Calculations on Zn4MgSSe4 (R3m, rhombohedral) (under an applied pressure of 3 GPa) with r²SCAN yield a lowest Γ-point phonon frequency excluding acoustic modes (imaginary reported as negative) of 33.24 cm⁻¹, an average electronic part of the relative permittivity of 5.725, a n∞ (orientational average) of 2.393 and a signed birefringence (nε − nω) of -0.026. Calculations on ordered Bi2Te1.5S1.5 (Pmn2_1, orthorhombic) (applied [010]–[100] shear of +1.5%) with PET-OMAD-S+D3(BJ) (machine-learned potential) (remark: doubtful: it relaxed to a cell whose proportions differ from the given one's by over 8%) yield a lowest Γ-point phonon frequency excluding acoustic modes (imaginary reported as negative) of 22.33 cm⁻¹.